Calculated properties

r2SCAN+U shifted to the HSE06 gap predicts that NaCaMoF6 (P-31c) has a long-wavelength refractive index of 1.51, an ε<sub>∞</sub> of 2.28, an index of refraction at 589 nm of 1.52, a long-wavelength Δn of 0.040, an optical anisotropy Δn (589 nm) of 0.042 and an Abbe number of 60. r²SCAN predicts that a neutral vacant Rh site (VRh) in tetragonal In<sub>3</sub>Rh (P4<sub>2</sub>/mnm, tetragonal) (under rhodium-rich conditions) has a defect formation enthalpy ΔH<sub>f</sub> of 1.75 eV. r2SCAN+rVV10 with HSE06 band edges predicts that Sn on In's site in InAsSe3 (C2/m) has an unpaired electron number in the q = +1 state of 0.00, an unpaired electron number in the q = 0 state of 1 and an unpaired electron number in the q = -1 state of 0.00. HSE gives the (1-10) surface of Cd(H2PO3)2·H2O (P-1) (ending in H (out of HO) over H, O (out of HO) and O, from the bulk band edges) a surface ionization energy of 8.43 eV. r²SCAN predicts that the (001) surface of CaTcO3 (Pnma) has a surface formation energy of 1.61 J/m2. r²SCAN predicts that beta-K2SO4-type Ba<sub>2</sub>SiO<sub>4</sub> has a D<sub>calc</sub> of 5.44 g cm⁻³, a signed distance to the hull of all other phases (positive above) of -76 meV atom⁻¹ and a cohesive energy (E<sub>coh</sub>) of 6.12 eV/atom. In the lab, it shows a density of 5.48 g/cm³ (Eu2+-activated phosphor). r²SCAN predicts that a dilute W impurity in rock salt TiN has a solution energy of W on the Ti site of 0.89 eV, an enthalpy of solution of W substituting for Ti at the solubility limit of 0.89 eV, a volume change per W atom substituting for Ti of 1.1 Å³ and a W_Ti–vacancy binding energy of 0.23 eV. r2SCAN+DMFT at 600 K with a fixed double counting, paramagnetic predicts that ScCoRhSn (F-43m) (double counting: fixed, bands: r2scan, kelvin: 600) has a calculated paramagnetic-phase band gap from dynamical mean-field theory of 0.0 eV, a max. long-lived local moment m<sub>z</sub> (DMFT, PM phase) of 0.78 Bohr magnetons and a maximum instantaneous local moment along a single axis (DMFT) of 1.50 Bohr magnetons. HSE predicts that monoclinic Rb<sub>2</sub>SiTe<sub>3</sub> (C2/m, monoclinic) has a calculated band gap of 1.55 eV. HSE gives F on O's site in tetragonal SrSnO3 (I4/mcm) (site 4a at 0 0 0.25) an ε(1+/0) − E<sub>v</sub> of 3.47 eV and an E<sub>c</sub> − ε(1+/0) of 0.01 eV. r²SCAN gives the (110) surface of Be2PN3 (Cmc21) (ending in BePN2 over BeN) an outward relaxation of surface P atoms relative to the slab center of -0.22 Å, an outward relaxation of surface N atoms relative to the slab center of -0.02 Å and an outward relaxation of surface Be atoms relative to the slab center of -0.17 Å. GGA-PBEsol gives orthorhombic AuTiB (Cmcm, orthorhombic) a softest optical mode frequency at q = 0 (negative if unstable) of 107.3 1/cm. r2SCAN+rVV10 predicts that a film of LaSb(100) on YbPd(110) has an interfacial work of separation of 1.40 J/m2, a shortest distance across the interface of 2.70 Å and a Φ(film) − Φ(substrate) of 0.63 eV. r2SCAN+rVV10 predicts that C5H11CoNO7S (P21) has a single-crystal elastic constant C11 of 46.0 GPa, a single-crystal elastic constant C12 of 19.0 GPa, a single-crystal elastic constant C13 of 22.4 GPa, a single-crystal elastic constant C22 of 38.2 GPa, a single-crystal elastic constant C23 of 17.0 GPa and a single-crystal elastic constant C33 of 50.1 GPa. r2SCAN+rVV10 predicts that a film of YIr<sub>2</sub>(111) on tetragonal GeO<sub>2</sub>(101) has a shortest distance across the interface of 2.14 Å and an interface dipole (ID) of -1.85 eV. r2SCAN+rVV10 predicts that monoclinic CeK<sub>2</sub>Se<sub>3</sub> (C2/m, monoclinic) has a formation energy per atom of -1.74 eV/atom. r2SCAN+rVV10 predicts that tetragonal NbCu<sub>2</sub>AgSe<sub>4</sub> (P-42m, tetragonal) has a constant-volume specific heat capacity at 298 K of 0.293 J/g·K. r2SCAN+rVV10 gives orthorhombic Bi<sub>2</sub>AuSr (Cmcm, orthorhombic) an interband ε<sub>2</sub> at 3 eV of 15 and an interband ε<sub>2</sub> at 5 eV of 6.1. CHGNet 0.3.0 (machine-learned potential) predicts that tetragonal Mn<sub>2</sub>B (I4/mcm, tetragonal) has a softest optical mode frequency at q = 0 (negative if unstable) of -272.8 1/cm. r²SCAN predicts that tetragonal Rh<sub>3</sub>CoTi<sub>4</sub> (P4/mmm, tetragonal) has an average Ti Bader charge of 1.40 e, an average Co Bader charge of -1.25 e and an average Rh Bader charge of -1.45 e. r2SCAN+rVV10 gives monoclinic CrCe<sub>2</sub>Tl<sub>3</sub>Se<sub>6</sub> (C2/m, monoclinic) a shortest Cr–Se distance of 2.62 Å, a shortest Ce–Se distance of 2.94 Å and a shortest Tl–Se distance of 3.24 Å. mBEEF predicts that TiFeNiAl (F-43m) (+4.5% biaxial strain in the (001) plane, other dimensions held) has a DOS within ~0.2 eV of E<sub>F</sub> of 0.371 states/eV per atom, an average Fermi velocity of 3.692 10⁵ m/s, an electron spin polarization in an energy window around E<sub>F</sub> of 78.86 %, a maximum local spin moment of 1.391 Bohr magnetons, a strain energy of 50.16 meV atom⁻¹ and a mean in-plane normal stress in the tension-positive convention of 13.88 GPa. r2SCAN+rVV10 gives InMoS2 (P63/mmc) a formation energy per atom of -0.67 eV/atom. r²SCAN predicts that orthorhombic Ga<sub>2</sub>CoY<sub>5</sub> (Pbam, orthorhombic) has an abs(C<sub>Q</sub>) for Ga of 32.3 MHz and a highest zero-field quadrupole resonance frequency of the Ga nuclei of 16.1 MHz.